Computed values

According to DFT (r2SCAN), Be7BP3 [Amm2] has a volume of the conventional unit cell of 243.5 Å³ and a number of formula units Z of 2.
At the HSEsol level, lead fluorobromide (PbBrF) [#62] shows a unit-cell volume (12 atoms) of 274.3 Å³ and a volume per atom of 22.86 Å³.
At the r2SCAN+U level, Ni2WO6 [#60] shows a volume of the conventional unit cell (36 atoms) of 371.9 Å³.
At the DFT (r2SCAN) level, CsCd4P3 [P4/mmm] shows a cell volume (Z = 1) of 211.0 Å³.
According to DFT (PBEsol), Sr4GeSi3 [#25] has a volume of the unit cell (8 atoms) of 216.2 Å³.
According to r2SCAN+rVV10, Mg2SnPBr3 [#164] has a cell volume V of 364.7 Å³ and a number of formula units Z of 2.
According to DFT (r2SCAN), Cs2Hg2Te3 [#12] has a conventional cell volume (Z = 2) of 605.9 Å³ and a volume per atom of 43.28 Å³.
According to DFT (PBE), NaCl-type tin monoselenide has a cell volume V of 222.9 Å³ and a number of atoms in the cell of 8.